When MoZnAl2 [I-4m2, tetragonal] is calculated with r²SCAN, the shear elastic modulus is 112 GPa, the elastic modulus (E) is 269 GPa, the Poisson's ratio is 0.20, the crystallographic density D_x is 6.17 g/cm^3, the B is 152 GPa and the universal anisotropy index A^U is 0.38.
When Zr4Al11Ge [Pmmm, orthorhombic] is calculated with r²SCAN, the shear elastic modulus is 84.1 GPa, the elastic modulus (E) is 201 GPa, the Poisson's ratio is 0.20, the crystallographic density D_x is 4.44 g/cm^3, the B is 110 GPa and the universal anisotropy index A^U is 0.07.
We ran r²SCAN on GdNi3 [R-3m, rhombohedral] and found that its shear elastic modulus is 58 GPa and its elastic modulus (E) is 154 GPa.
We ran r²SCAN on Ba2AgAl3 [Cm, monoclinic] and found that its shear elastic modulus is 14.5 GPa, its elastic modulus (E) is 38.0 GPa, its Poisson's ratio is 0.31, its crystallographic density D_x is 4.38 g/cm^3, its B is 32.8 GPa and its universal anisotropy index A^U is 3.2.
We ran r²SCAN on Ca3Pd3Sn [Cmcm, orthorhombic] and found that its shear elastic modulus is 19.3 GPa, its elastic modulus (E) is 52.2 GPa, its Poisson's ratio is 0.36, its crystallographic density D_x is 5.69 g/cm^3, its B is 59.4 GPa and its universal anisotropy index A^U is 0.42.
When SnV4O12 [C2, monoclinic] is calculated with r²SCAN, the shear elastic modulus is 23.1 GPa, the elastic modulus (E) is 59.2 GPa, the Poisson's ratio is 0.28, the crystallographic density D_x is 3.41 g/cm^3, the B is 44.2 GPa and the universal anisotropy index A^U is 0.99.
When Pd5CuAl2 [Pbam] is calculated with r²SCAN, the shear elastic modulus is 60.9 GPa, the elastic modulus (E) is 164 GPa, the Poisson's ratio is 0.35, the crystallographic density D_x is 9.60 g/cm^3, the B is 178 GPa and the universal anisotropy index A^U is 1.0.
We ran r²SCAN on La2ZrPd9 [P4/mmm] and found that its shear elastic modulus is 57.0 GPa, its elastic modulus (E) is 150 GPa, its Poisson's ratio is 0.31, its crystallographic density D_x is 10.4 g/cm^3, its B is 135 GPa and its universal anisotropy index A^U is 0.04.
We ran r²SCAN on DyZrP2 [R-3m, rhombohedral] and found that its shear elastic modulus is 76 GPa and its elastic modulus (E) is 187 GPa.
When WPd6Pt2 [C2/m] is calculated with r²SCAN, the shear elastic modulus is 82.0 GPa, the elastic modulus (E) is 219 GPa, the Poisson's ratio is 0.34, the crystallographic density D_x is 15 g/cm^3, the B is 222 GPa and the universal anisotropy index A^U is 0.65.
When Y4InGe3 [Pmm2] is calculated with r²SCAN, the shear elastic modulus is 52.5 GPa, the elastic modulus (E) is 129 GPa, the Poisson's ratio is 0.23, the crystallographic density D_x is 5.93 g/cm^3, the B is 78.8 GPa and the universal anisotropy index A^U is 0.59.
When Ti2MoAl [P4/mmm, tetragonal] is calculated with r²SCAN, the shear elastic modulus is 63.5 GPa, the elastic modulus (E) is 166 GPa, the Poisson's ratio is 0.31, the crystallographic density D_x is 5.66 g/cm^3, the B is 144 GPa and the universal anisotropy index A^U is 0.10.